DFT results

Na3Tl2Te in P-3m1; PBE; calculated density 5.52 g/cm3; E_compound − E_competing phases 186 meV atom⁻¹; cohesive energy of the solid 1.94 eV/atom; DOS at E_F 0.58 per eV per atom
NaOs3O9 in #164; r2SCAN; calculated density 7.67 g/cm3; E_compound − E_competing phases 28 meV atom⁻¹; cohesive energy of the solid 5.11 eV/atom; DOS at E_F 0.29 per eV per atom